DFT results

WCo2Ni [P4/mmm, No. 123]; SevenNet-0 (machine-learned potential); cell volume V (4 atoms): 47.11 Å³; volume per atom: 11.78 Å³
WSeTe [R3m, No. 160]; PBE+D3(BJ); cell volume V (hexagonal axes, 9 atoms): 197.6 Å³
Sc7PtSb3Te3 [R3, No. 146]; r2SCAN meta-GGA; cell volume V (hexagonal axes): 1050 Å³; number of formula units Z: 3
InPb [Pm-3m, No. 221]; PET-OMat-S (machine-learned potential); cell volume V: 59.95 Å³; number of atoms in the cell: 2; volume per atom: 29.98 Å³